DFT results

r2SCAN gives O9P2Se2 [Cc, monoclinic] a static relative permittivity of 31.2.